Calculated properties

Crystal	Symmetry	Case	Functional	Result
GaNiPt2	#123	-	DFT-r2SCAN	DOS at the Fermi level (SOC included) 0.46 per eV per atom
InGaPAs	Pmm2	S substituting for P (next to 2 Ga and 2 In), 1 in 8	PBEsol+D3(BJ)	calculated energy separation between the highest filled and lowest empty states 0.000 eV